AuGaSeTe (space group I212121) was studied in SevenNet-l3i5+D3(BJ) (machine-learned potential), where its cell volume V (Z = 4) equals 440.1 Å³. tetragonal Cu₂GaIn₃ (space group #115) was studied in GGA-PBEsol, where its cell volume V equals 116.1 Å³ and its number of formula units Z equals 1. Within GGA-PBEsol, cubic Rh₂Se₄Zn (space group #227) is found to have a cell volume V (Z = 8) of 1120 Å³. Al3B2As5 (space group Imm2) was studied in WC, where its cell volume V equals 377.6 Å³, its number of atoms in the cell equals 20 and its volume per atom equals 18.88 Å³. Within PET-OMat-S (machine-learned potential), Ca3BN3 (space group P4/mmm) is found to have a cell volume V of 103.8 Å³ and a number of atoms in the cell of 7. NaSn2IBr4 (space group C2/m) was studied in r2SCAN+rVV10, where its cell volume V (Z = 2) equals 484.6 Å³ and its volume per atom equals 30.29 Å³. AlB2-type TiB2 (space group P6/mmm) was studied in TM, where its cell volume V (Z = 1) equals 25.30 Å³ and its volume per atom equals 8.434 Å³. orthorhombic PbRbSb (space group #62) was studied in r2SCAN+rVV10, where its cell volume V equals 461.3 Å³ and its number of formula units Z equals 4. Within r²SCAN, tetragonal barium orthostannate (space group #123) is found to have a cell volume V of 229.7 Å³, a number of atoms in the cell of 14 and a volume per atom of 16.41 Å³. tetragonal bismuth oxychloride (space group #129) was studied in revPBE+D3, where its cell volume V (Z = 2) equals 110.9 Å³. Within r²SCAN, orthorhombic LuRuSi₃ (space group #65) is found to have a cell volume V of 345.8 Å³ and a number of formula units Z of 4. Within r²SCAN, rhombohedral CdSe₃Te₄Zn₆ (space group #160) is found to have a cell volume V (hexagonal axes, Z = 3) of 1128 Å³ and a volume per atom of 26.86 Å³.